First-principles data

formula; space group; theory; result
Ta2FeB2; P4/mbm; r²SCAN; magnetic moment 0.00 μB per formula unit
Ni4Si; I4/m; r²SCAN; total magnetic moment 0.00 μB/formula unit